Simulation summary

KVO$_{9}$S$_{2}$ (P2$_{1}$2$_{1}$2$_{1}$) | r²SCAN | average volume of potassium atoms by Bader partitioning 21.0 Å3 | average volume of vanadium atoms by Bader partitioning 6.6 Å3 | average volume of sulfur atoms by Bader partitioning 3.6 Å3 | average volume of oxygen atoms by Bader partitioning 15.8 Å3
X2-Y$_{2}$SiO$_{5}$ (C2/c), Si vacancy defect (v$_{Si}$) | r²SCAN with HSE06 band edges | full width at half maximum of the emission band at 300 K for electron capture at charge -3 0.63 eV
Fe7Al8 (Cmmm) | r²SCAN | bulk elastic modulus 107 GPa
CuMnO3 (P-1) | r²SCAN+U shifted to the HSE06 gap | calculated E$_{onset}$ − E$_{g}$ 0.15 eV | threshold energy for direct absorption of 10 per micrometer 2.79 eV | absorption coefficient at 589 nm from direct transitions 0.00 per μm | theoretical maximum power conversion efficiency of a 0.5 μm thick solar cell from direct absorption 12.2 %
monoclinic RbTaO3 (C2/m), Hf on Ta's site, site 4h at 0 0.19 0.5 | HSE06 | acceptor ionization energy (−/0) 0.80 eV | charge-state transition level (−/0) under the CBM 4.33 eV
PtMnTi$_{2}$ (P4/mmm) | r²SCAN | volume-normalised absorption cross-section of a small spherical particle in water over 400–700 nm 19 μm²/μm³ | volume-normalised absorption cross-section of a small spherical particle in water over 700–1350 nm 5.0 μm²/μm³
WZrSrO$_{6}$ (P$\bar{3}$1c), p-type transport | r²SCAN with spin–orbit coupling | Seebeck coefficient (1e+18 cm⁻³ doping, 600 K) 784 μV/K | Seebeck coefficient (1e+19 cm⁻³ doping, 600 K) 585 μV/K | Seebeck coefficient (1e+20 cm⁻³ doping, 600 K) 387 μV/K | Seebeck coefficient (1e+21 cm⁻³ doping, 600 K) 192 μV/K
Ga$_{8}$Cu$_{3}$Pd$_{2}$ (Cmmm) | r²SCAN | occupation n_4p per Ga atom 2.1 | normalized first moment of the occupied Ga 4p projected density of states about E$_{F}$ -3.93 eV